Simulation summary

When Na3Pa2PuTe6 [C2/m, no. 12] is calculated with r²SCAN+rVV10, the Pa 6d electron count per atom (filled states) is 2.6, the Pa 5f electron count per atom (filled states) is 1.9, the barycentre of the filled part of the Pa 5f band referenced to the valence band edge Ev is -0.79 eV, the Pu 6d electron count per atom (filled states) is 2.0, the Pu 5f electron count per atom (filled states) is 5.6 and the barycentre of the filled part of the Pu 5f band referenced to the valence band edge Ev is -0.71 eV.
When Y3PdAu2In3 [P-62m] is calculated with DFT-r2SCAN, the Y 4d electron count per atom (filled states) is 2.1, the yttrium 4d band centre (filled states only, Fermi level at zero) is -2.41 eV, the Pd 4d electron count per atom (filled states) is 9.3, the palladium 4d band centre (filled states only, Fermi level at zero) is -3.35 eV, the Au 5d electron count per atom (filled states) is 9.5 and the gold 5d band centre (filled states only, Fermi level at zero) is -5.16 eV.
We ran DFT-r2SCAN on CsAuI4O12 [P-1] and found that its O 2p electron count per atom (filled states) is 4.9 and its barycentre of the filled part of the O 2p band referenced to the valence band edge Ev is -2.31 eV.
We ran DFT-r2SCAN on Sr4In5Ge2 [P2/m] and found that its Ge 4p electron count per atom (filled states) is 3.3 and its germanium 4p band centre (filled states only, Fermi level at zero) is -2.58 eV.
When TiRhZn [P-3m1, no. 164] is calculated with DFT-r2SCAN, the Ti 3d electron count per atom (filled states) is 3.0, the titanium 3d band centre (filled states only, Fermi level at zero) is -2.38 eV, the Rh 4d electron count per atom (filled states) is 8.4, the rhodium 4d band centre (filled states only, Fermi level at zero) is -3.29 eV, the Zn 3d electron count per atom (filled states) is 9.9 and the zinc 3d band centre (filled states only, Fermi level at zero) is -7.55 eV.
When Bi2CuScS5 [Cmc21, no. 36] is calculated with DFT-r2SCAN, the S 3p electron count per atom (filled states) is 4.7 and the barycentre of the filled part of the S 3p band referenced to the valence band edge Ev is -3.15 eV.
When C13H11ClO3S [P-1, no. 2] is calculated with r²SCAN+rVV10, the S 3p electron count per atom (filled states) is 1.5, the barycentre of the filled part of the S 3p band referenced to the valence band edge Ev is -7.30 eV, the Cl 3p electron count per atom (filled states) is 5.1 and the barycentre of the filled part of the Cl 3p band referenced to the valence band edge Ev is -2.98 eV.
We ran r²SCAN+rVV10 on Ca3LuSb3 [Cc, no. 9] and found that its Lu 5d electron count per atom (filled states) is 2.0, its Lu 4f electron count per atom (filled states) is 14, its barycentre of the filled part of the Lu 4f band referenced to the valence band edge Ev is -5.69 eV, its Sb 5s electron count per atom (filled states) is 1.7, its barycentre of the filled part of the Sb 5s band referenced to the valence band edge Ev is -9.00 eV and its Sb 5p electron count per atom (filled states) is 4.6.
We ran DFT-r2SCAN on Mg2Ag2Al [Immm, no. 71] and found that its Ag 4d electron count per atom (filled states) is 9.8, its silver 4d band centre (filled states only, Fermi level at zero) is -5.66 eV, its Al 3p electron count per atom (filled states) is 3.2 and its aluminum 3p band centre (filled states only, Fermi level at zero) is -2.86 eV.
We ran DFT-r2SCAN on LaZrGe3 [P63/mmc, no. 194] and found that its Ge 4s electron count per atom (filled states) is 1.3, its germanium 4s band centre (filled states only, Fermi level at zero) is -8.72 eV, its Ge 4p electron count per atom (filled states) is 2.8 and its germanium 4p band centre (filled states only, Fermi level at zero) is -2.87 eV.
We ran r²SCAN+rVV10 on Ba3O2Br [P21/m, no. 11] and found that its Ba 5p electron count per atom (filled states) is 5.8, its barium 5p band centre (filled states only, Fermi level at zero) is -13.96 eV, its O 2p electron count per atom (filled states) is 5.3, its oxygen 2p band centre (filled states only, Fermi level at zero) is -3.71 eV, its Br 4p electron count per atom (filled states) is 5.7 and its bromine 4p band centre (filled states only, Fermi level at zero) is -5.69 eV.
When YTiCo [P4/nmm, no. 129] is calculated with DFT-r2SCAN, the Y 4d electron count per atom (filled states) is 2.2, the yttrium 4d band centre (filled states only, Fermi level at zero) is -1.55 eV, the Ti 3d electron count per atom (filled states) is 3.0, the titanium 3d band centre (filled states only, Fermi level at zero) is -1.61 eV, the Co 3d electron count per atom (filled states) is 8.0 and the cobalt 3d band centre (filled states only, Fermi level at zero) is -1.68 eV.
We ran DFT-r2SCAN on UFe2Ge2 [I4/mmm, no. 139] and found that its U 6d electron count per atom (filled states) is 2.8, its uranium 6d band centre (filled states only, Fermi level at zero) is -2.95 eV, its U 5f electron count per atom (filled states) is 3.0, its uranium 5f band centre (filled states only, Fermi level at zero) is -0.51 eV, its Fe 3d electron count per atom (filled states) is 6.7 and its iron 3d band centre (filled states only, Fermi level at zero) is -2.77 eV.
We ran r²SCAN+rVV10 on C9H11N3O2S [P-1] and found that its C 2p electron count per atom (filled states) is 2.6, its barycentre of the filled part of the C 2p band referenced to the valence band edge Ev is -5.67 eV, its H 1s electron count per atom (filled states) is 0.6, its barycentre of the filled part of the H 1s band referenced to the valence band edge Ev is -6.80 eV, its O 2p electron count per atom (filled states) is 4.6 and its barycentre of the filled part of the O 2p band referenced to the valence band edge Ev is -5.39 eV.
When TiCo2Cu [Fm-3m, no. 225] is calculated with DFT-r2SCAN, the Ti 3d electron count per atom (filled states) is 3.0, the titanium 3d band centre (filled states only, Fermi level at zero) is -1.86 eV, the Co 3d electron count per atom (filled states) is 7.8, the cobalt 3d band centre (filled states only, Fermi level at zero) is -1.89 eV, the Cu 3d electron count per atom (filled states) is 9.7 and the copper 3d band centre (filled states only, Fermi level at zero) is -2.99 eV.
We ran r²SCAN+U on BaAg4Cu3F12 [Im-3, no. 204] and found that its Ag 4d electron count per atom (filled states) is 9.9, its barycentre of the filled part of the Ag 4d band referenced to the valence band edge Ev is -1.33 eV, its Ba 5p electron count per atom (filled states) is 6.0, its barycentre of the filled part of the Ba 5p band referenced to the valence band edge Ev is -12.85 eV, its Cu 3d electron count per atom (filled states) is 9.1 and its barycentre of the filled part of the Cu 3d band referenced to the valence band edge Ev is -4.49 eV.
We ran DFT-r2SCAN on BaPtCuGa [R3m, no. 160] and found that its Ba 5p electron count per atom (filled states) is 6.0, its barium 5p band centre (filled states only, Fermi level at zero) is -14.05 eV, its Pt 5d electron count per atom (filled states) is 9.2, its platinum 5d band centre (filled states only, Fermi level at zero) is -3.42 eV, its Cu 3d electron count per atom (filled states) is 9.8 and its copper 3d band centre (filled states only, Fermi level at zero) is -3.06 eV.
When Co3Ni3Si2 [R3m, no. 160] is calculated with DFT-r2SCAN, the Co 3d electron count per atom (filled states) is 7.9, the cobalt 3d band centre (filled states only, Fermi level at zero) is -2.73 eV, the Ni 3d electron count per atom (filled states) is 8.8, the nickel 3d band centre (filled states only, Fermi level at zero) is -2.49 eV, the Si 3p electron count per atom (filled states) is 3.2 and the silicon 3p band centre (filled states only, Fermi level at zero) is -5.07 eV.
We ran DFT-r2SCAN on Pb2HoAl3O8 [Pn-3m, no. 224] and found that its Pb 6s electron count per atom (filled states) is 1.8, its barycentre of the filled part of the Pb 6s band referenced to the valence band edge Ev is -5.40 eV, its Pb 6p electron count per atom (filled states) is 0.9, its barycentre of the filled part of the Pb 6p band referenced to the valence band edge Ev is -2.31 eV, its Ho 5d electron count per atom (filled states) is 1.1 and its barycentre of the filled part of the Ho 5d band referenced to the valence band edge Ev is -2.41 eV.
We ran DFT-r2SCAN on Pd3Au4Zn2 [C2/m] and found that its Pd 4d electron count per atom (filled states) is 9.5, its palladium 4d band centre (filled states only, Fermi level at zero) is -2.51 eV, its Au 5d electron count per atom (filled states) is 9.8, its gold 5d band centre (filled states only, Fermi level at zero) is -4.32 eV, its Zn 3d electron count per atom (filled states) is 10 and its zinc 3d band centre (filled states only, Fermi level at zero) is -7.38 eV.
We ran r²SCAN+rVV10 on C15H14BrNO3 [P-1, no. 2] and found that its C 2p electron count per atom (filled states) is 2.7, its barycentre of the filled part of the C 2p band referenced to the valence band edge Ev is -5.68 eV, its H 1s electron count per atom (filled states) is 0.6, its barycentre of the filled part of the H 1s band referenced to the valence band edge Ev is -5.87 eV, its O 2p electron count per atom (filled states) is 4.1 and its barycentre of the filled part of the O 2p band referenced to the valence band edge Ev is -4.83 eV.
When K2Au(IO3)5 [Cmc21, no. 36] is calculated with DFT-r2SCAN, the K 3p electron count per atom (filled states) is 6.0, the barycentre of the filled part of the K 3p band referenced to the valence band edge Ev is -10.89 eV, the Au 5d electron count per atom (filled states) is 8.8, the barycentre of the filled part of the Au 5d band referenced to the valence band edge Ev is -3.56 eV, the I 5p electron count per atom (filled states) is 2.2 and the barycentre of the filled part of the I 5p band referenced to the valence band edge Ev is -4.93 eV.
When BaPt2In2 [I4/mmm, no. 139] is calculated with DFT-r2SCAN, the Ba 5p electron count per atom (filled states) is 6.0, the barium 5p band centre (filled states only, Fermi level at zero) is -13.46 eV, the Pt 5d electron count per atom (filled states) is 9.2, the platinum 5d band centre (filled states only, Fermi level at zero) is -3.07 eV, the In 5s electron count per atom (filled states) is 1.3 and the indium 5s band centre (filled states only, Fermi level at zero) is -5.68 eV.
When BaPd5P2 [Immm] is calculated with DFT-r2SCAN, the Ba 5p electron count per atom (filled states) is 6.0, the barium 5p band centre (filled states only, Fermi level at zero) is -13.43 eV, the Pd 4d electron count per atom (filled states) is 9.3, the palladium 4d band centre (filled states only, Fermi level at zero) is -3.17 eV, the P 3p electron count per atom (filled states) is 3.7 and the phosphorus 3p band centre (filled states only, Fermi level at zero) is -4.51 eV.
When K8HI4Br3 [R-3m] is calculated with r²SCAN+rVV10, the Br 4p electron count per atom (filled states) is 5.8 and the barycentre of the filled part of the Br 4p band referenced to the valence band edge Ev is -2.16 eV.
When CsMgTiBr6 [C2, no. 5] is calculated with r²SCAN+U+rVV10, the Cs 5p electron count per atom (filled states) is 6.0, the barycentre of the filled part of the Cs 5p band referenced to the valence band edge Ev is -7.64 eV, the Ti 3d electron count per atom (filled states) is 2.4, the barycentre of the filled part of the Ti 3d band referenced to the valence band edge Ev is -2.05 eV, the Br 4p electron count per atom (filled states) is 5.6 and the barycentre of the filled part of the Br 4p band referenced to the valence band edge Ev is -2.38 eV.
We ran DFT-r2SCAN on La2Pd3As [Fmmm] and found that its La 5d electron count per atom (filled states) is 1.9, its lanthanum 5d band centre (filled states only, Fermi level at zero) is -2.54 eV, its La 4f electron count per atom (filled states) is 0.2, its lanthanum 4f band centre (filled states only, Fermi level at zero) is -1.96 eV, its Pd 4d electron count per atom (filled states) is 9.3 and its palladium 4d band centre (filled states only, Fermi level at zero) is -2.98 eV.
When Fe2AlGe [Fm-3m] is calculated with DFT-r2SCAN, the Fe 3d electron count per atom (filled states) is 7.1, the iron 3d band centre (filled states only, Fermi level at zero) is -1.56 eV, the Al 3p electron count per atom (filled states) is 2.2, the aluminum 3p band centre (filled states only, Fermi level at zero) is -4.60 eV, the Ge 4s electron count per atom (filled states) is 1.2 and the germanium 4s band centre (filled states only, Fermi level at zero) is -10.04 eV.
When Ti4Ni3Rh [R-3m, no. 166] is calculated with DFT-r2SCAN, the Ti 3d electron count per atom (filled states) is 2.9, the titanium 3d band centre (filled states only, Fermi level at zero) is -2.32 eV, the Ni 3d electron count per atom (filled states) is 8.8, the nickel 3d band centre (filled states only, Fermi level at zero) is -2.46 eV, the Rh 4d electron count per atom (filled states) is 8.3 and the rhodium 4d band centre (filled states only, Fermi level at zero) is -3.60 eV.
When Zr2In [C2/m] is calculated with DFT-r2SCAN, the Zr 4d electron count per atom (filled states) is 3.0, the zirconium 4d band centre (filled states only, Fermi level at zero) is -1.49 eV, the In 5s electron count per atom (filled states) is 1.1, the indium 5s band centre (filled states only, Fermi level at zero) is -6.10 eV, the In 5p electron count per atom (filled states) is 2.3 and the indium 5p band centre (filled states only, Fermi level at zero) is -2.56 eV.
We ran r²SCAN+rVV10 on SrAg3Sb2 [C2/m, no. 12] and found that its Ag 4d electron count per atom (filled states) is 9.9, its silver 4d band centre (filled states only, Fermi level at zero) is -5.00 eV, its Sb 5s electron count per atom (filled states) is 1.7, its antimony 5s band centre (filled states only, Fermi level at zero) is -9.63 eV, its Sb 5p electron count per atom (filled states) is 4.2 and its antimony 5p band centre (filled states only, Fermi level at zero) is -2.88 eV.
We ran DFT-r2SCAN on Y5Sn3P [P63/mcm, no. 193] and found that its Y 4d electron count per atom (filled states) is 2.0, its yttrium 4d band centre (filled states only, Fermi level at zero) is -2.13 eV, its Sn 5s electron count per atom (filled states) is 1.4, its tin 5s band centre (filled states only, Fermi level at zero) is -7.27 eV, its Sn 5p electron count per atom (filled states) is 3.2 and its tin 5p band centre (filled states only, Fermi level at zero) is -1.88 eV.